First-principles data

K2Pd3PtSe6 (R-3m) was studied in r2SCAN+rVV10 shifted to the HSE06 gap, where its computed energy difference ΔE (absorption onset minus band gap) equals 0.19 eV, its direct absorption edge (α = 10 μm⁻¹) equals 2.08 eV, its absorption coefficient at 589 nm from direct transitions equals 12 per μm and its ideal solar cell efficiency for a 0.5 μm thick absorber with direct absorption only equals 22.9 %. Within r2SCAN shifted to the HSE06 gap, LaSiAs3 (Pna21) is found to have a computed energy difference ΔE (absorption onset minus band gap) of 0.85 eV, a direct absorption edge (α = 10 μm⁻¹) of 1.89 eV, an absorption coefficient at 589 nm from direct transitions of 13 per μm and an ideal solar cell efficiency for a 0.5 μm thick absorber with direct absorption only of 4.0 %. Cs$_{2}$AmCl$_{8}$ (C2/m) was studied in r2SCAN+rVV10 shifted to the HSE06 gap, where its computed energy difference ΔE (absorption onset minus band gap) equals 0.03 eV, its direct absorption edge (α = 10 μm⁻¹) equals 3.34 eV, its absorption coefficient at 589 nm from direct transitions equals 0.00 per μm and its ideal solar cell efficiency for a 0.5 μm thick absorber with direct absorption only equals 16.2 %. FeTiRuO$_{6}$ (P$\bar{3}$1c) was studied in r2SCAN+U shifted to the HSE06 gap, where its computed energy difference ΔE (absorption onset minus band gap) equals 0.49 eV, its direct absorption edge (α = 10 μm⁻¹) equals 2.71 eV, its absorption coefficient at 589 nm from direct transitions equals 0.00 per μm and its ideal solar cell efficiency for a 0.5 μm thick absorber with direct absorption only equals 10.7 %. Within r2SCAN+U shifted to the HSE06 gap, Ti$_{15}$VO$_{24}$ (P1) is found to have a computed energy difference ΔE (absorption onset minus band gap) of 0.06 eV, a direct absorption edge (α = 10 μm⁻¹) of 1.91 eV, an absorption coefficient at 589 nm from direct transitions of 21 per μm and an ideal solar cell efficiency for a 0.5 μm thick absorber with direct absorption only of 27.4 %. Within r2SCAN+rVV10 shifted to the HSE06 gap, Ba$_{2}$AlSbTe$_{5}$ (Pnma) is found to have a computed energy difference ΔE (absorption onset minus band gap) of 0.04 eV, a direct absorption edge (α = 10 μm⁻¹) of 2.44 eV, an absorption coefficient at 589 nm from direct transitions of 1.7 per μm and an ideal solar cell efficiency for a 0.5 μm thick absorber with direct absorption only of 20.6 %. Ba$_{3}$Sr$_{3}$Sb$_{2}$As$_{4}$ (P$\bar{6}$2m) was studied in r2SCAN+rVV10 shifted to the HSE06 gap, where its computed energy difference ΔE (absorption onset minus band gap) equals 0.99 eV, its direct absorption edge (α = 10 μm⁻¹) equals 2.07 eV and its ideal solar cell efficiency for a 0.5 μm thick absorber with direct absorption only equals 10.4 %. Within r2SCAN+rVV10 shifted to the HSE06 gap, MgIn$_{2}$Se$_{2}$S$_{2}$ (R$\bar{3}$m) is found to have a computed energy difference ΔE (absorption onset minus band gap) of 0.14 eV, a direct absorption edge (α = 10 μm⁻¹) of 3.29 eV, an absorption coefficient at 589 nm from direct transitions of 0.00 per μm and an ideal solar cell efficiency for a 0.5 μm thick absorber with direct absorption only of 15.3 %.